formula, symmetry, theory, RPA underestimation of the cohesive energy [eV per atom]
BaSF, "C2/m, No. 12", derived from diffusion Monte Carlo on cohesion (with LDA's fixed nodes) and from the RPA on formation and cohesion (on r²SCAN's orbitals), 0.23
BeLiSbO4, "Pnma, No. 62", derived from diffusion Monte Carlo on cohesion (with LDA's fixed nodes) and from the RPA on formation and cohesion (on r²SCAN's orbitals), 0.26